Simulation summary

At the optB88-vdW level, CdIn₂SiO₆ (space group R3, #146) shows a unit cell volume (hexagonal axes) of 358.4 Å³, a number of atoms in the cell of 30 and a volume per atom of 11.95 Å³. According to r²SCAN, Cs₂ScTe₃O₁₂ (space group R-3m, #166) has a unit cell volume (hexagonal axes) of 832.1 Å³, a number of atoms in the cell of 54 and a volume per atom of 15.41 Å³. At the SevenNet-l3i5 (machine-learned potential) level, K₂Ag₂SiGeO₆ (space group C2, #5) shows a unit cell volume (24 atoms) of 390.7 Å³. According to r²SCAN, GaIn₃As₂PSb (space group Cm, #8) has a unit cell volume of 445.3 Å³ and a number of formula units Z of 2. According to r2SCAN+rVV10, ZnGaSi₂P₄ (space group P1, #1) has a unit cell volume of 1235 Å³ and a number of formula units Z of 8. At the DFT-LDA level, Zn5Se2Te3 (space group I-4m2) shows a unit cell volume of 512.4 Å³ and a number of atoms in the cell of 20. According to r²SCAN, Ti₃O₄F₄ (space group Cmmm, #65) has a unit cell volume of 288.6 Å³ and a number of atoms in the cell of 22. According to r²SCAN, CsKCa₆Si₂As₂ (space group R3m, #160) has a unit cell volume (hexagonal axes, 36 atoms) of 1217 Å³ and a volume per atom of 33.81 Å³.